Calculated properties

At the DFT (r2SCAN) level, MgZr4N6 [C2/c] shows a shear modulus of 112 GPa and a Young's modulus of 280 GPa.
At the r2SCAN+rVV10 level, a film of fcc Ni(100) on tetragonal Ir3Si(001) shows a work of separation of 5.49 J/m², a shortest distance across of 2.49 Å and a contact potential of -0.13 eV.
According to PET-OMAD-S+D3(BJ) (machine-learned potential), LiHfPdGa [F-43m] has a bulk modulus of 134 GPa.
At the r2SCAN+rVV10 level, ordered TiSe0.5S1.5 [Pm] shows an exfoliation energy of 21.0 meV/Å², an exfoliation energy of 72 meV/atom, a layer step in vacuum level of 0.02 eV, a layer thickness between outermost nuclei of 2.97 Å and a layer strain when freed of 0.0 %.
At the DFT (r2SCAN) level, intermetallic CaPd4GaSn2 [R-3m] shows a wavelength (dip in reflectance) of 400 nm and a reflectance (dip in reflectance) of 37 %.
According to DFT (r2SCAN), amorphous Ti0.5Al0.5 alloy (remark: a learned potential made the glass; some cells are partly ordered; this method failed its lab check) has a total thermal conductivity at 300 K of 4.31 W/(m K), an electronic thermal conductivity at 300 K of 3.44 W/(m K) and a vibrational thermal conductivity at 300 K of 0.87 W/(m K).
According to HSE06+BSE, the (010) surface of Cu2CdGeS3Se [Cm] (3.9 Å film) has a binding energy of the lowest direct exciton of 1.480 eV and an energy of the lowest bright exciton of 1.879 eV.
At the r2SCAN+rVV10 level, In2GaNpCl6 (indium gallium neptunium chloride) [R3] shows a net moment of 0.40 μB per atom.
According to DFT (r2SCAN), LiPb2OsO6 (lithium lead osmium oxide) [P21/c] has a net moment of 0.10 μB per atom.
At the DFT (r2SCAN) level, IrSi3As2 [P1] shows a largest shear thickness coupling k2 of 0.1 %, a largest clamped film e31f of 0.17 C/m² and a largest harvesting figure of 0.17 GPa.
At the DFT (r2SCAN) level, Y2CTe [R3m] shows a reflectance (450 nm) of 33 %, a reflectance (550 nm) of 30 %, a reflectance (633 nm) of 38 % and a reflectance (650 nm) of 37 %.
At the r2SCAN+rVV10 level, Cs3WSbTe3 [Pnma] shows a density of 5.03 g/cm³, an energy above competing phases of 211 meV/atom and a cohesive energy of 3.27 eV/atom.